DFT results

- ZrTiSe4 (space group P2/m), sheet, 3 layers: DFT-r2SCAN (remark: doubtful: it includes the strain energy of another functional's geometry) cleavage energy 0.00 J m-2
- Mo4Cr7Li5O19 (space group P1): r2SCAN+U largest local moment 2.42 Bohr magnetons, magnetic polarization J 0.00 T, E(lowest non-FM order) − E(FM) -154 meV per magnetic atom
- ScCo2NaO6 (space group Pmc21): DFT-r2SCAN ρ 5.06 g/cm³, decomposition energy (negative if stable) 148 meV per atom, atomisation energy per atom 4.99 eV/atom
- RhPt3 (space group Pm-3m): DFT-PBEsol bulk elastic modulus 291 GPa